Formula, Space group, Method, "Electrons per atom (filled shells, Ba 5p)", "Band centre from the Fermi level (filled shells, Ba 5p) [eV]", "Electrons per atom (filled shells, Pt 5d)", "Band centre from the Fermi level (filled shells, Pt 5d) [eV]", "Electrons per atom (filled shells, Cu 3d)", "Band centre from the Fermi level (filled shells, Cu 3d) [eV]"
hexagonal BaCu3Pt2, "P6/mmm, #191", DFT-r2SCAN, 6.0, -13.00, 9.3, -2.66, 9.8, -2.55